Simulation summary

Compound, Space group, Method, Result
In₄GaPAs₄, No. 44, DFT-LDA, volume of the unit cell (20 atoms) 523.1 Å³
BiSb₃STe₅, No. 6, SevenNet-0+D3(BJ) (machine-learned potential), unit cell volume (Z = 1) 306.4 Å³